Al1 Ga2 P2 Sb1 in Cm, No. 8, (100)-plane biaxial strain: -1% by hybrid DFT (HSE06) => theoretical band-gap energy 1.36 eV
Bi2 O6 W1 in Cmc2₁, No. 36 by hybrid DFT (HSE06) => theoretical band-gap energy 3.59 eV
Br3 I1 Tc1 in Cc, No. 9 by hybrid DFT (HSE06) => theoretical band-gap energy 1.82 eV
In2 N4 Sc1 Y1 in I4/mmm, No. 139 by hybrid DFT (HSE06) => theoretical band-gap energy 0.94 eV
CuInAl3GaO8 in R3m by PBEsol0 => theoretical band-gap energy 2.30 eV
Al1 Cl6 Co1 in C2, No. 5 by DSH => theoretical band-gap energy 5.01 eV
As1 Cr1 In1 O6 in P4₂nm, No. 102 by hybrid DFT (HSE06) => theoretical band-gap energy 1.72 eV
Cd2 Hg2 S5 Zn1 in I4̄m2, No. 119 by hybrid DFT (HSE06) => theoretical band-gap energy 1.48 eV
alpha-Cd₃P₂, r2SCAN-optimized structure by DD-RSH-CAM with spin-orbit coupling => theoretical band-gap energy 0.58 eV [expt.: band gap = 0.5 eV (bulk)]
Ni1 S2 Se1 Y4 in P2/m, No. 10 by hybrid DFT (HSE06) => theoretical band-gap energy 0.00 eV
Fe1 Mn1 Pt1 Ti1(110) slab in F4̄3m, No. 216, 8.5 Å slab by AM05 (remark: doubtful) => theoretical band-gap energy 0.00 eV
Pd1 Ta5(110) slab in P4/mmm, No. 123, 4.6 Å slab by HISS => theoretical band-gap energy 0.00 eV